Computed values

Compound; Symmetry; Functional; Result
rhombohedral Ba2CuPt; R3m; r2SCAN; "conventional cell volume (hexagonal axes) 443.8 Å³; number of formula units Z 3"
orthorhombic Ga5N3Se3; Pmm2; PBEsol; conventional cell volume (Z = 1) 176.3 Å³
monoclinic Cs2I6LiV; C2/m; r2SCAN+U+rVV10; conventional cell volume (Z = 2) 769.4 Å³
monoclinic Ge3O8Zn2; C2/m; MACE-MPA-0 (machine-learned potential); "conventional cell volume 283.2 Å³; number of atoms in the cell 26"